1. NiNb [Pm3̄m]: PBEsol+DMFT electronic heat capacity coefficient γ 8.284 mJ/(mol K²)
2. MnNiZn2 [I4/mmm]: r2SCAN energy above hull 11 meV/atom, cohesive energy 2.90 eV/atom, states at Fermi level 0.45 per eV per atom, unenhanced Sommerfeld coefficient 4.24 mJ/(mol K²), density 7.96 g/cm³
3. ordered NiSe₁.₅S₀.₅ [Cm]: PBEsol+DMFT electronic heat capacity coefficient γ 3.477 mJ/(mol K²)
4. TiWS₂Te₂ [P6̄m2], uniaxial strain ε = -1% along [112̄0]: PBEsol+DMFT electronic heat capacity coefficient γ 6.408 mJ/(mol K²)
5. B₆As [R3̄m]: r2SCAN+rVV10, quasi-harmonic to first order, at constant pressure, with the electrons' part, if any heat capacity at constant pressure at 300 K by r2SCAN 86.8 J/(mol K)
6. Ca₅N₂Se₂ [C2/m]: r2SCAN isochoric heat capacity (50 K) 47.7 J/(mol K), isochoric heat capacity (100 K) 118.8 J/(mol K), isochoric heat capacity (200 K) 181.8 J/(mol K), isochoric heat capacity (298 K) 202.5 J/(mol K), isochoric heat capacity (600 K) 218.7 J/(mol K), isochoric heat capacity (1000 K) 222.3 J/(mol K)
7. MgSnP2 [I-42d]: PET-OMAD-S (machine-learned potential) lowest optical phonon at the zone centre (negative if imaginary) 83.42 cm⁻¹, mean linear thermal expansion coefficient at 300 K 3.894 10⁻⁶/K, mean Grüneisen parameter at 300 K 0.459, heat capacity at constant pressure at 300 K 88.92 J/(mol K), entropy at 298.15 K 114.92 J/(mol K)
8. amorphous Hf38Ba37Zr25 oxide: r2SCAN+rVV10 (remark: a learned potential made the glass) vibrational entropy at 300 K 2.91 k_B per atom, zero-point energy 58.7 meV/atom
9. Ni₇Cu₂ [P3̄1m], pressure: 12 GPa: PBEsol+DMFT electronic heat capacity coefficient γ 108.00 mJ/(mol K²)
10. La₆GeAs₃P₂ [C2/m]: r2SCAN+rVV10 energy above hull 58 meV/atom, cohesive energy 5.43 eV/atom, states at Fermi level 0.47 per eV per atom, unenhanced Sommerfeld coefficient 13.2 mJ/(mol K²), density 5.70 g/cm³
11. Ce₂Cu₅Zn₂ [R3̄m]: r2SCAN energy above hull 32 meV/atom, cohesive energy 3.55 eV/atom, states at Fermi level 0.76 per eV per atom, unenhanced Sommerfeld coefficient 16.11 mJ/(mol K²), density 8.16 g/cm³
12. CsVS₂ [C2/c], uniaxial [010] strain of -3%, laterally clamped: PBEsol+DMFT electronic heat capacity coefficient γ 29.720 mJ/(mol K²)
13. ScMnNi4 [F-43m]: r2SCAN energy above hull 0.0 meV/atom, cohesive energy 4.69 eV/atom, states at Fermi level 0.84 per eV per atom, unenhanced Sommerfeld coefficient 11.82 mJ/(mol K²), density 7.30 g/cm³
14. MgRhCu₂ [I4̄m2], same cell size and shape as MgAgCu₂: PBEsol+DMFT electronic heat capacity coefficient γ 5.788 mJ/(mol K²)
15. HfTiO4 [P2/c]: PBEsol lowest optical phonon at the zone centre (negative if imaginary) 107.3 cm⁻¹, mean linear thermal expansion coefficient at 300 K 2.353 10⁻⁶/K, mean Grüneisen parameter at 300 K 0.532, heat capacity at constant pressure at 300 K 113.16 J/(mol K), entropy at 298.15 K 112.68 J/(mol K)
16. C₄H₄O₄N₂ [P2₁/c]: r2SCAN+rVV10 vibrational entropy (50 K) 29 J/(mol K), vibrational entropy (100 K) 73 J/(mol K), vibrational entropy (200 K) 140 J/(mol K), vibrational entropy (298 K) 193 J/(mol K), vibrational entropy (600 K) 329 J/(mol K), vibrational entropy (1000 K) 462 J/(mol K)
17. IrBr₂Cl₂ [P2/m]: r2SCAN+rVV10 energy above hull 55 meV/atom, cohesive energy 3.09 eV/atom, states at Fermi level 0.57 per eV per atom, unenhanced Sommerfeld coefficient 6.70 mJ/(mol K²), density 5.76 g/cm³, formation energy with spin-orbit coupling -0.473 eV/atom
18. La₃AlO₆ [Cmc2₁]: a learned potential, harmonic, at constant volume, without any electrons' part, on a structure that the potential relaxed and DFT didn't harmonic heat capacity at 298 K by a learned potential 198 J/(mol K)
19. SrIn [Fdd2]: r2SCAN energy above hull 0.0 meV/atom, cohesive energy 2.66 eV/atom, states at Fermi level 0.16 per eV per atom, unenhanced Sommerfeld coefficient 0.78 mJ/(mol K²), density 4.89 g/cm³
20. NiSn [Pm3̄m]: PBEsol+DMFT electronic heat capacity coefficient γ 3.022 mJ/(mol K²)
21. Ni2RhPt9 [P4/mmm]: r2SCAN energy above hull 11 meV/atom, cohesive energy 5.55 eV/atom, states at Fermi level 1.17 per eV per atom, unenhanced Sommerfeld coefficient 33.1 mJ/(mol K²), density 18.82 g/cm³, formation energy with spin-orbit coupling -0.060 eV/atom
22. CsTlHg₂S₄ [I222]: r2SCAN, harmonic, at constant volume harmonic heat capacity at 298 K by r2SCAN 188.0 J/(mol K)
23. CaAl4Te7 [Pmn21]: r2SCAN+rVV10 vibrational entropy (50 K) 85 J/(mol K), vibrational entropy (100 K) 197 J/(mol K), vibrational entropy (200 K) 356 J/(mol K), vibrational entropy (298 K) 463 J/(mol K), vibrational entropy (600 K) 665 J/(mol K), vibrational entropy (1000 K) 816 J/(mol K)
24. antifluorite Mg2Ge [Fm-3m]: r2SCAN vibrational entropy (50 K) 5.1 J/(mol K), vibrational entropy (100 K) 23.7 J/(mol K), vibrational entropy (200 K) 60.3 J/(mol K), vibrational entropy (298 K) 86.7 J/(mol K), vibrational entropy (600 K) 136.8 J/(mol K), vibrational entropy (1000 K) 174.6 J/(mol K); vs experiment: standard entropy = 20.67 cal/(mol K) (298 K)